- tetragonal La2IrIn8 in P4/mmm, under uniaxial strain of +1% in the [110] direction: PET-MAD-S 1.6 (machine-learned potential) strain energy 0.597 meV/atom, axial stress under uniaxial loading (tensile positive) 0.789 GPa
- Co2NiGa3 in P4/mmm, -1.5% biaxial strain in the (001) plane, other dimensions held: MACE-MPA-0 (machine-learned potential) (remark: doubtful: it relaxed to a cell whose proportions differ from the given one's by over 8%) strain energy 6.446 meV/atom, average in-plane stress (σ_xx + σ_yy)/2 (tensile > 0) -5.921 GPa
- SrCdAsI in R-3m, +2% biaxial strain in the (0001) plane: r2SCAN+D3(BJ) strain energy 5.657 meV/atom, average in-plane stress (σ_xx + σ_yy)/2 (tensile > 0) 1.363 GPa
- hexagonal ScInS2 in P6_3/mmc, -3% (0001) biaxial strain: PET-OMAD-S (machine-learned potential) strain energy 12.74 meV/atom, average in-plane stress (σ_xx + σ_yy)/2 (tensile > 0) -3.336 GPa
- rhombohedral ordered Mg0.5Cd0.5S0.5Se0.5 in R3m, -1.5% (0001) biaxial strain: r2SCAN strain energy 3.758 meV/atom, average in-plane stress (σ_xx + σ_yy)/2 (tensile > 0) -1.477 GPa
- monoclinic ordered Mg0.75Zn0.25Se0.25Te0.75 in Cm, -0.75% (100) biaxial strain: PBEsol strain energy 0.781 meV/atom, average in-plane stress (σ_xx + σ_yy)/2 (tensile > 0) -0.558 GPa
- AlBP2 in P3m1, +1.5% uniaxial strain along [1-100], other dimensions held: r2SCAN strain energy 2.216 meV/atom, axial stress under uniaxial loading (tensile positive) 3.006 GPa
- H2HgNCl in Pmma, +0.5% uniaxial strain along [010]: SCAN+rVV10 strain energy 0.197 meV/atom, axial stress under uniaxial loading (tensile positive) 0.128 GPa